Simulation summary

| compound | space group | functional | result |
|---|---|---|---|
| GaHf | Cmcm | DFT-r2SCAN | electric field gradient V_zz at Hf -4.83 ×10²¹ V/m²; quadrupole asymmetry parameter for hafnium 0.99; Hf quadrupolar coupling magnitude 393 MHz; Hf NQR frequency ν_NQR (highest line) 75.3 MHz; electric field gradient V_zz at Ga -2.60 ×10²¹ V/m²; quadrupole asymmetry parameter for gallium 0.74 |
| Ag4Ca3Y | P4/mmm | DFT-r2SCAN | electric field gradient V_zz at Y 1.27 ×10²¹ V/m²; quadrupole asymmetry parameter for yttrium 0.00 |
| Sr4ZrTi3O12 | Pmmm | DFT-r2SCAN | electric field gradient V_zz at Zr -9.85 ×10²¹ V/m²; quadrupole asymmetry parameter for zirconium 0.14; Zr quadrupolar coupling magnitude 41.9 MHz; Zr NQR frequency ν_NQR (highest line) 12.5 MHz |
| HfTiSi2As2 | P4mm | DFT-r2SCAN | electric field gradient V_zz at Hf 4.69 ×10²¹ V/m²; quadrupole asymmetry parameter for hafnium 0.00; Hf quadrupolar coupling magnitude 382 MHz; Hf NQR frequency ν_NQR (highest line) 81.9 MHz; electric field gradient V_zz at Ti -0.88 ×10²¹ V/m²; quadrupole asymmetry parameter for titanium 0.00 |
| As2La2OSc2 | I4/mmm | DFT-r2SCAN | electric field gradient V_zz at O 1.85 ×10²¹ V/m²; quadrupole asymmetry parameter for oxygen 0.00; O quadrupolar coupling magnitude 1.15 MHz; O NQR frequency ν_NQR (highest line) 0.344 MHz |
| F6NiSrZn | P-31c | r2SCAN+U | electric field gradient V_zz at Sr -2.97 ×10²¹ V/m²; quadrupole asymmetry parameter for strontium 0.00; Sr quadrupolar coupling magnitude 21.9 MHz; Sr NQR frequency ν_NQR (highest line) 3.65 MHz; electric field gradient V_zz at Zn 0.89 ×10²¹ V/m²; quadrupole asymmetry parameter for zinc 0.00 |
| Ba2BiInO6 | Fm-3m | DFT-r2SCAN | electric field gradient V_zz at Ba 0.00 ×10²¹ V/m²; electric field gradient V_zz at Bi 0.00 ×10²¹ V/m²; electric field gradient V_zz at In 0.00 ×10²¹ V/m²; electric field gradient V_zz at O 11.8 ×10²¹ V/m²; quadrupole asymmetry parameter for oxygen 0.00; O quadrupolar coupling magnitude 7.31 MHz |
| Pd14PtTe | Amm2 | DFT-r2SCAN | electric field gradient V_zz at Te 8.36 ×10²¹ V/m²; quadrupole asymmetry parameter for tellurium 0.66 |